Formula & Symmetry & Case & Method & Remark & Harmonic average of the effective mass of holes over crystal directions [m₀] \\
\hline
zinc-blende BP & F-43m & - & DFT (r2SCAN) & - & 0.265 \\
InAlSeTe & P3m1 & - & rev-vdW-DF2 & - & 0.325 \\
In3GaS4 & #6 & - & r2SCAN+D3(BJ) & - & 0.374 \\
calcium fluoride & #225 & - & RPBE & - & 2.198 \\
Mg3ZnO4 & #221 & (001) in-plane biaxial strain of -2% & LDA (VWN) & doubtful & 0.876 \\
Pb2TiHfO6 & #25 & - & DFT-PBE & doubtful & 0.492 \\
half-Heusler YNiSb & - & - & DFT (LDA) & - & 0.265 \\
InGaAl2O6 & #146 & - & DFT-PBE & doubtful & 1.711 \\